DFT results

PBEsol gives Li₈Ca₂As₃P (Pm) a volume of the unit cell of 243.9 Å³ and a number of formula units Z of 1.
WC gives body-centered cubic Ge (Im3̄m) a volume of the unit cell of 36.96 Å³, a number of atoms in the cell of 2 and a volume per atom of 18.48 Å³.
HSE06 gives InMgON (Pca2₁) a volume of the unit cell (16 atoms) of 220.3 Å³.
PET-MAD-S 1.6 (machine-learned potential) gives the yttrium gallium nitride Y₄GaN₅ (R3m) a volume of the unit cell (hexagonal axes, Z = 3) of 507.8 Å³.
r2SCANh gives MgTe₂O₅ (Pbcn) a volume of the unit cell (Z = 4) of 463.7 Å³.
r2SCAN predicts that the titanium niobium carbide TiNb₂C (Cmmm) has a volume of the unit cell (8 atoms) of 121.0 Å³.
MACE-MPA-0 (machine-learned potential) gives Ba₂GeSe₂S₂ (P2₁/m) a volume of the unit cell (Z = 2) of 428.7 Å³ and a volume per atom of 30.62 Å³.
PET-OMat-S+D3(BJ) (machine-learned potential) predicts that CH₃Cl (P2₁/c) has a volume of the unit cell of 256.7 Å³, a number of atoms in the cell of 20 and a volume per atom of 12.84 Å³.